Calculated properties

[MACE-MPA-0 (machine-learned potential)] orthorhombic Fe3Co (#65): unit-cell volume (8 atoms) = 93.91 Å³, volume per atom = 11.74 Å³